DFT results

| Crystal | Theory | Remark | Mass density ρm [g/cm3] | Modulus of elasticity in tension [GPa] | avg. CN of cations | Average nearest-neighbor bond length [angstrom] | Formation energy [eV per atom] |
|---|---|---|---|---|---|---|---|
| amorphous Al38Ca34Si28 oxide | r2SCAN+rVV10 | a learned potential made the glass | 2.825 | 83.619 | 4.814 | 2.007 | -3.231 |